- SrPbZn₂Cl₈ (I4̄): PET-OMat-S (machine-learned potential) shear modulus (VRH average) 11.10 GPa, Hill-averaged Young's modulus 29.92 GPa, stiffness matrix element C11 52.83 GPa, stiffness matrix element C12 28.35 GPa, stiffness matrix element C13 24.17 GPa, stiffness matrix element C33 40.36 GPa
- GaAlAsSb (Pmm2): PET-OMAD-S (machine-learned potential) shear modulus (VRH average) 32.38 GPa, Hill-averaged Young's modulus 81.39 GPa, ν (Hill average) 0.257, empirically predicted hardness HV 4.889 GPa, speed of sound (longitudinal, polycrystalline) 4.574 km s⁻¹, polycrystalline transverse sound velocity 2.616 km s⁻¹
- PdCoPt₄ (Pmmm): EAM (force field) shear modulus (VRH average) 70.46 GPa, Hill-averaged Young's modulus 194.9 GPa, ν (Hill average) 0.383, speed of sound (longitudinal, polycrystalline) 4.497 km s⁻¹, polycrystalline transverse sound velocity 1.957 km s⁻¹, Debye temperature from elastic constants 271.6 K
- MoAl₃ (P6₃/mmc): EAM (force field) (remark: doubtful: the cell is unstable against strain in DFT) shear modulus (VRH average) 23.03 GPa, Hill-averaged Young's modulus 62.00 GPa, stiffness matrix element C11 111.8 GPa, stiffness matrix element C12 55.16 GPa, stiffness matrix element C13 36.38 GPa, stiffness matrix element C33 124.3 GPa
- Cu₂GeCl₆ (R3̄): PET-OMat-S+D3(BJ) (machine-learned potential) shear modulus (VRH average) 14.19 GPa, Hill-averaged Young's modulus 34.58 GPa, stiffness matrix element C11 54.60 GPa, stiffness matrix element C12 21.23 GPa, stiffness matrix element C13 2.09 GPa, stiffness matrix element C33 35.11 GPa
- AgCu₂AsTe₄ (I4̄2m): PET-MAD-S 1.6 (machine-learned potential) shear modulus (VRH average) 17.07 GPa, Hill-averaged Young's modulus 45.84 GPa, stiffness matrix element C11 64.81 GPa, stiffness matrix element C12 45.43 GPa, stiffness matrix element C13 40.27 GPa, stiffness matrix element C33 58.33 GPa